Calculated properties

[r2SCAN+rVV10] chalcopyrite ZnSiAs2: static k value = 12.5
[r2SCAN+rVV10] NbIr3(100) [Pm-3m] grown on AgBr(100) [Fm-3m] (remark: this method failed a lab check: work of separation): work of separation (WoS) = 1.81 J/m2
[r2SCAN shifted to the HSE06 gap] Ba2AgInO4 in P4/mmm: calculated optical absorption onset relative to Eg = 1.13 eV, direct-transition absorption onset at α = 10 × 10⁴ cm⁻¹ = 4.19 eV, absorption coefficient at 589 nm from direct transitions = 0.00 per μm, photovoltaic efficiency limit of a 0.5 μm film from direct optical transitions = 0.8 %
[r2SCAN+rVV10] InCl in Cmcm: a-axis electron effective mass = 0.34 m₀, electron effective mass along c = 0.39 m₀, electron m* (∥ b) = 0.41 m₀